Simulation summary

We ran r2SCAN meta-GGA on HgBeSi2N4 in I-4 and found that its density is 6.50 g/cm³, its energy above competing phases is 391 meV/atom and its cohesive energy is 4.78 eV/atom.
We ran r2SCAN+rVV10 on C₄H₁₂Cl₄FeN in Pma2 and found that its electrons per atom (filled shells, C 2p) is 3.1, its band centre from the valence band top (filled shells, C 2p) is -4.58 eV, its electrons per atom (filled shells, Cl 3p) is 5.5 and its band centre from the valence band top (filled shells, Cl 3p) is -1.51 eV.
We ran GGA-PBEsol on Sc₅YN₆ in Pmmm and found that its volume is 11.7 Å³ per atom.
When PuNiAs in P6₃/mmc is calculated with r2SCAN meta-GGA, the electrons per atom (filled shells, Pu 6d) is 2.4, the electrons per atom (filled shells, Pu 5f) is 5.4, the band centre from the Fermi level (filled shells, Pu 5f) is -1.19 eV, the electrons per atom (filled shells, Ni 3d) is 8.9, the band centre from the Fermi level (filled shells, Ni 3d) is -2.02 eV and the electrons per atom (filled shells, As 4s) is 1.4.
When Ba5Cd2Sb4O2 in C2/m is calculated with Meep, on r2SCAN+rVV10 with the gap of HSE06, the wire-grid extinction ratio at 248 nm is 26.1 dB and the wire-grid transmittance at 248 nm is 46 %.
We ran MS-B86bl on NbWAgCu in Pmm2 and found that its calculated band gap is 0.00 eV.
When Na₂Zr₄(AsO₄)₃(PO₄)₃ in R32 is calculated with r2SCAN meta-GGA, the calculated band gap is 4.74 eV.
When PrTeCl in P4/nmm is calculated with r2SCAN+rVV10, the vibrational free energy (50 K) is 24 meV/atom, the vibrational free energy (100 K) is 19 meV/atom, the vibrational free energy (200 K) is -5 meV/atom, the vibrational free energy (298 K) is -40 meV/atom, the vibrational free energy (600 K) is -192 meV/atom and the vibrational free energy (1000 K) is -453 meV/atom.